First-principles data

Q: What does r²SCAN+rVV10 with HSE06 band edges give for the 2D heterostructure PbI$_{2}$/MoSe$_{2}$ (remark: this method failed a lab check: barrier for holes)?
A: The valence band discontinuity ΔE$_{v}$ (positive if higher in MoSe$_{2}$) is 1.186 eV.

Task: estimate the r²SCAN+rVV10 with HSE06 band edges result for the 2D heterostructure PdS$_{2}$/MoSeTe (remark: this method failed a lab check: barrier for holes).
Answer: valence band discontinuity ΔE$_{v}$ (positive if higher in MoSeTe) 1.158 eV

Task: estimate the r²SCAN+rVV10 with HSE06 band edges result for the 2D heterostructure In2Se3-tet/arsenene (remark: this method failed a lab check: barrier for holes).
Answer: valence band discontinuity ΔE$_{v}$ (positive if higher in arsenene) -0.215 eV

Task: estimate the r²SCAN+rVV10 with HSE06 band edges result for the 2D heterostructure MoTeS/PtTe$_{2}$ (remark: unreliable, as it has next to no gap; this method failed a lab check: barrier for holes).
Answer: valence band discontinuity ΔE$_{v}$ (positive if higher in PtTe$_{2}$) 1.409 eV